zinc tantalate in Pbcn, Ta-on-Zn antisite defect, growth conditions most conducive to defect formation by r²SCAN with HSE06 band edges (remark: further charges may be stable) => formation energy at the VBM for charge state +3 -10.58 eV, formation energy at the VBM for charge state +1 -2.25 eV
Cu₃AsSe₄ in I4̄2m by r²SCAN, with independent particles => Im(ñ) of the film at 365 nm 1.60, thin-film refractive index (n) at λ = 365 nm 2.35
1L GaS in contact with Ta(100) by r²SCAN+rVV10 (remark: the sheet didn't stay whole) => unrelaxed W_sep 3.95 J/m^2, interfacial spacing 2.06 Å, contact work function 3.86 eV, vacuum level shift on adding the 2D layer 0.864 eV
K2ZnSnBr6 in R3 by r²SCAN+rVV10 => energy spacing of the two uppermost valence bands 1.11 eV
ordered Hf₀.₅Zr₀.₅B₂ in P6/mmm, (101̄0) biaxial strain, ε = -3% by OFR2 => average volume per atom 9.5 Å³ per atom
1T-PtS2 in P-3m1, Sb substituting for S, 1 in 18 by DFT (LDA) (remark: doubtful) => cell spin magnetic moment 0.074 Bohr magnetons, highest spin magnetic moment among all atomic sites 0.007 Bohr magnetons
PtScP in P6̄2m by DFT (r2SCAN) => zz component of the Sc electric-field-gradient tensor in its principal axis system -1.82 ×10²¹ V/m², (V_xx − V_yy)/V_zz at the Sc site 0.87, Sc NQCC (absolute value) 9.66 MHz, position of the highest-frequency peak in the scandium NQR spectrum 1.90 MHz
PbSeHI in P6₃mc by hybrid DFT (HSE06) => calculated min. direct gap 3.15 eV, calculated band gap including spin-orbit coupling 1.73 eV, calculated SOC-corrected minimum direct gap 2.53 eV
Ag₁₂Ca in I4/mmm by DFT (r2SCAN) => unscreened free-carrier plasma energy ħω_p 6.70 eV, smallest principal Drude plasma energy ħω_p 6.42 eV, lowest bulk plasmon energy 7.38 eV, localised surface plasmon Q factor (−ε_1/ε_2) for 633 nm light 4.4, fraction of incident sunlight absorbed by an opaque specimen 13 %, visible light transmittance of a 10 nm film 52 %
Cs2FeSe2 in Ibam by hybrid DFT (HSE06) => calculated min. direct gap 2.63 eV
VHfBa₂S₆ in Fm3̄m by DFT (r2SCAN) => zz component of the Ba electric-field-gradient tensor in its principal axis system 0.00 ×10²¹ V/m², zz component of the Hf electric-field-gradient tensor in its principal axis system 0.00 ×10²¹ V/m², zz component of the V electric-field-gradient tensor in its principal axis system 0.00 ×10²¹ V/m², zz component of the S electric-field-gradient tensor in its principal axis system 3.54 ×10²¹ V/m², (V_xx − V_yy)/V_zz at the S site 0.00, S NQCC (absolute value) 5.94 MHz
Mg2SiO4 in Cmc21, Al on Si's site by hybrid DFT (HSE06) (remark: further charges may be stable) => acceptor ionization energy (0/1-) 0.63 eV, transition level ε(0/1-) measured down from the CBM 6.11 eV
Al₃GaP₃As in R3m by hybrid DFT (HSE06) (remark: doubtful: it includes the strain energy of another functional's geometry) => ΔH_f -0.65 eV per atom
In₃PbNa₃I₈ in R3̄m by r²SCAN+rVV10 => average volume per atom 39.0 Å³ per atom
WVSe₄ in P6̄m2 by r²SCAN+rVV10 => magnetic polarization J 0.094 T, electron spin polarisation at ε_F -37 %
GaMg₂AgTe₄ in I4̄2m by DFT (r2SCAN) => r2SCAN E_g w/o SOC 1.77 eV